1. H<sub>2</sub>O<sub>9</sub>Si<sub>4</sub> in C2/c: r²SCAN+rVV10 unit cell volume 1417 Å³, number of atoms in the cell 120
2. AsKLi<sub>2</sub> in R-3m: PET-OMat-S (machine-learned potential) volume of the conventional unit cell (hexagonal axes, Z = 3) 291.3 Å³
3. V2MoTe6 in C2/m: r²SCAN+D3(BJ) unit cell volume (Z = 2) 450.7 Å³
4. PrRhZn in Pnma: r2SCAN meta-GGA volume of the unit cell 485.5 Å³, number of atoms in the cell 24
5. Cd<sub>2</sub>Hg<sub>2</sub>Se<sub>3</sub>Te in P3m1: N12-SX volume of the conventional unit cell 245.8 Å³, number of atoms in the cell 8, volume per atom 30.73 Å³
6. NiBr2 in R-3m: r²SCAN+rVV10 cell volume (hexagonal axes, 9 atoms) 210.6 Å³
7. CuIrO<sub>4</sub> in Cmmm: r2SCAN meta-GGA cell volume (12 atoms) 122.8 Å³
8. BaO<sub>12</sub>Sr<sub>3</sub>Zr<sub>4</sub> in Pm: GGA-PBE volume of the unit cell 288.3 Å³, number of formula units Z 1